yttrium orthoniobate (space group P2/c), hole transport by HSE06 with spin–orbit coupling -> Seebeck coefficient at 900 K (doping 1e+18 per cm³) 793 μV/K, Seebeck coefficient at 900 K (doping 1e+19 per cm³) 595 μV/K, Seebeck coefficient at 900 K (doping 1e+20 per cm³) 399 μV/K, Seebeck coefficient at 900 K (doping 1e+21 per cm³) 222 μV/K